Computed values

Task: estimate the r2SCAN meta-GGA result for Ti3Zn2Ga (P4/mmm).
Answer: unit-cell volume 92.46 Å³ and number of atoms in the cell 6

Task: estimate the r2SCAN meta-GGA result for As2 Ba1 Fe1 Ti1 (P3m1).
Answer: conventional cell volume 118.4 Å³ and number of atoms in the cell 5

Q: What does r2SCAN meta-GGA give for As1 Ba1 N1 Sn2 (P-1)?
A: The unit-cell volume (60 atoms) is 2004 Å³.

Q: What does SevenNet-0+D3(BJ) (machine-learned potential) give for RbLiBi2O4 (C2)?
A: The unit cell volume is 309.0 Å³ and the number of formula units Z is 2.

Q: What does GGA-PBEsol give for Co6 Mg1 P4 (P-6m2)?
A: The unit-cell volume is 121.1 Å³ and the number of formula units Z is 1.

Q: What does GGA-PBEsol give for Cu2 Li3 P2 (R-3m)?
A: The unit cell volume (hexagonal axes, Z = 3) is 274.1 Å³.

Task: estimate the r2SCAN meta-GGA result for I1 In1 Ni1 O6 (P4₂nm).
Answer: unit cell volume (Z = 2) 207.0 Å³

Q: What does PET-OMat-S (machine-learned potential) give for platinum digermanide (PtGe₂) (Pnnm)?
A: The cell volume V is 109.2 Å³ and the number of formula units Z is 2.

Q: What does GGA-PBEsol give for Mn1 Ni1 S1 Se1 (Pmc2₁)?
A: The unit cell volume is 135.9 Å³ and the number of formula units Z is 2.

Q: What does GGA-PBEsol give for Al1 In4 P1 Sb4 (I-4m2)?
A: The conventional cell volume is 632.3 Å³ and the number of atoms in the cell is 20.

Q: What does HSE06 hybrid DFT give for Al2 Ga2 N1 P3 (C2)?
A: The cell volume V is 280.4 Å³, the number of formula units Z is 2 and the volume per atom is 17.53 Å³.

Task: estimate the r2SCAN meta-GGA result for Ge3 N2 O3 (Pbam).
Answer: cell volume V (Z = 2) 183.0 Å³

Q: What does MACE-MPA-0 (machine-learned potential) give for Ac4 N2 O2 Se1 (C2/m)?
A: The volume of the conventional unit cell is 472.5 Å³ and the number of atoms in the cell is 18.

Task: estimate the WC result for Cd2 Hg1 Se1 Te2 (P3m1).
Answer: volume of the unit cell 195.6 Å³ and number of formula units Z 1

Q: What does GGA-PBEsol give for Ga5NP4 (R3m)?
A: The unit cell volume (hexagonal axes, 30 atoms) is 549.8 Å³ and the volume per atom is 18.33 Å³.

Q: What does BEEF-vdW give for L10 FePt (P4/mmm)?
A: The unit cell volume (Z = 1) is 28.64 Å³ and the volume per atom is 14.32 Å³.